## monoclinic Sb<sub>2</sub>AsSe<sub>2</sub> [C2/m], 2D form, thickness 1 layer
HSE06+D3 results
cleavage energy: 0.4 J/m2

## monoclinic cesium rubidium cobalt chloride (CsRbCoCl<sub>4</sub>) [P2<sub>1</sub>/m]
r²SCAN+U+rVV10 results
Curie Weiss temperature: -4.4 K

## Mo3S2Te4 [P3m1]
HSE06 hybrid DFT results
remark: doubtful: it includes the strain energy of another functional's geometry
formation energy: -0.3 eV/atom

## non-crystalline SiN:H (48 at.% Si, 47 at.% N and 5 at.% H, 2.860 g/cc)
r²SCAN+rVV10 results
remark: a learned potential made the glass
Cahill-Pohl minimum thermal conductivity at 300 K: 1.5 W/(m K)
Cahill-Pohl minimum thermal conductivity at high temperature: 2.3 W/(m K)
longitudinal speed of sound: 9.64 km/s
transverse speed of sound: 5.60 km/s

## Co (0001)–rutile-structured TiO<sub>2</sub> (101) interface
r²SCAN+rVV10 results
remark: this method failed a lab check: a work of adhesion's change between two substrates
work of separation: 1.35 J/m²
work of adhesion (at most twice the metal's surface energy): 1.35 J/m²
contact angle: 118 degrees

## triclinic sodium lithium neptunium bromide (NaLi<sub>2</sub>NpBr<sub>8</sub>) [P-1]
r²SCAN+rVV10 results
electron mass (along a): 13 m_e

## triclinic In<sub>6</sub>Bi<sub>17</sub>AsO<sub>36</sub> [P1]
r²SCANh results
computed band gap: 3.2 eV

## c-BN (100) with a cubic SrTiO<sub>3</sub> (100) overlayer
r²SCAN+rVV10 results
work of separation: 3.03 J/m²
shortest distance across: 1.37 Å
interface dipole: -0.666 eV

## monoclinic CoCl<sub>2</sub>·4H<sub>2</sub>O [P2<sub>1</sub>/c]
r²SCAN+U+rVV10 results
field gradient Vzz (Co): 9.68 ×10²¹ V/m²
field gradient's asymmetry (Co): 0.17
quadrupole coupling size (Co): 98.3 MHz
highest NQR line (Co): 21.0 MHz

## cubic strontium palladium silicide (SrPdSi) [P2<sub>1</sub>3]
r2SCAN meta-GGA results
colour CIELAB (L*): 77
colour CIELAB (a*): -2
colour CIELAB (b*): -1
colour CIELAB (C*): 2

## Sc2Zr2Zn [I4/mmm]
r2SCAN meta-GGA results
quadrupole coupling size (Zr): 1.10 MHz
highest NQR line (Zr): 0.331 MHz
field gradient Vzz (Zn): -2.28 ×10²¹ V/m²
field gradient's asymmetry (Zn): 0.00
quadrupole coupling size (Zn): 6.73 MHz
highest NQR line (Zn): 2.02 MHz

## non-crystalline B–Si–Al–O–N (28.1 at.% B, 8.3 at.% Si, 7.5 at.% Al, 28 at.% O and 28 at.% N)
r²SCAN+rVV10 results
remark: a learned potential made the glass
harmonic heat capacity (100 K): 0.238 J/(g K)
harmonic heat capacity (150 K): 0.403 J/(g K)
harmonic heat capacity (200 K): 0.555 J/(g K)
harmonic heat capacity (250 K): 0.692 J/(g K)
harmonic heat capacity (300 K): 0.812 J/(g K)
harmonic heat capacity (400 K): 1.00 J/(g K)